Formula, Space group, Method, Total magnetic moment [μB/formula unit]
Ca2Mo3O8 (calcium molybdenum oxide), P63mc, r2SCAN+U, 0.00